Q: What does N12 give for ordered Ga0.5Al0.5P (No. 160) (under biaxial strain of +1.5% in the (0001) plane, other dimensions fixed)?
A: The lowest zone-center optical phonon frequency (negative if imaginary) is 107.9 cm⁻¹.

Task: estimate the r2SCAN result for Al2Fe (No. 63).
Answer: colour parameter L* 75, CIE 1976 a* coordinate 0.00, CIELAB b* -1 and chroma C* 1

Q: What does HSE06 give for CrSrF6 (No. 225)?
A: The maximum absolute site-projected moment within Cr spheres is 1.63 Bohr magnetons.

Q: What does LDA (VWN) give for AgCsSe (No. 129)?
A: The electron effective mass m* is 0.14 m_e.

Task: estimate the revPBE+D3 result for CdI2-type TiCl2 (P-3m1).
Answer: heat of formation -1.51 eV/atom
Experiment gives it a formation enthalpy of -513.8 kJ/mol (298 K).

Q: What does r2SCAN give for AlNi2Sr (No. 166) (remark: metallic, and in good metals electrons carry most of the heat)?
A: The electronic heat conductivity λe at 300 K by the Wiedemann–Franz–Lorenz law is 54 W/m-K, the Pugh's ductility index (B/G) is 2.27, the P-wave velocity VP is 4.78 km/s, the vt is 2.52 km/s, the average sound velocity is 2.82 km/s, the TD is 311 K and the minimum lattice thermal conductivity is 0.75 W/m-K.

Q: What does HSE06 give for SrSe3 (Pc)?
A: The calculated minimum direct band gap is 1.31 eV and the calculated Eg^SOC is 1.26 eV.

Q: What does HSE06 give for a (10-10)-oriented surface of Sr4OCl6 (No. 186) (Cl-terminated, with 2 Cl beneath, from the bulk band edges)?
A: The surface IP is 7.41 eV.

Task: estimate the PET-OMAD-S (machine-learned potential) result for PtPd2Y3Li3Si3 (No. 9).
Answer: cell volume per atom 16.4 A^3/atom

Q: What does r²SCAN+rVV10 give for USc2Rb3S6 (No. 12)?
A: The cell volume per atom is 25.6 A^3/atom.

Task: estimate the r²SCAN+rVV10 result for BiCd2Rb2As (No. 99).
Answer: electron effective mass m* 0.18 m_e

Task: estimate the r2SCAN result for CuRh2Mn (No. 123).
Answer: mean ε2 over 800–2500 nm (interband only, no Drude term) 46